Computed values

Sr2MgCu (space group P4mm) | rVV10 | unit cell volume (Z = 1) 125.5 Å³
wurtzite GaP (space group P63mc) | PBEsol | unit cell volume 80.40 Å³ | number of formula units Z 2
PtSnTe3S (space group P3m1) | rVV10 | unit cell volume 162.2 Å³ | number of formula units Z 1
InTlS2-II | r²SCAN | unit cell volume (hexagonal axes, 12 atoms) 291.1 Å³
triclinic Hg2Mg4Te3S3 (space group P1) | r2SCAN+D3(BJ)-ATM | unit cell volume (12 atoms) 339.3 Å³
cubic HgMgF3 (space group Pm-3m) | PBE | unit cell volume (Z = 1) 68.63 Å³
SrPtCuIn5 (space group Imm2) | r²SCAN | unit cell volume 372.0 Å³ | number of formula units Z 2 | volume per atom 23.25 Å³
trigonal NbTi2C3 (space group P-3m1) | r²SCAN | unit cell volume (6 atoms) 63.12 Å³
orthorhombic ordered BaSe0.5S0.5 (space group Pmmn) | r2SCAN+rVV10 | unit cell volume 274.7 Å³ | number of atoms in the cell 8
scheelite-type MoCaO4 (space group I41/a) | BLYP | unit cell volume 334.3 Å³ | number of formula units Z 4
rhombohedral Al3B2P3N2 (space group R3m) | PBEsol | unit cell volume (hexagonal axes) 394.5 Å³ | number of atoms in the cell 30
tetragonal HfTe (space group P4/nmm) | r2SCAN+rVV10 | unit cell volume 98.96 Å³ | number of atoms in the cell 4 | volume per atom 24.74 Å³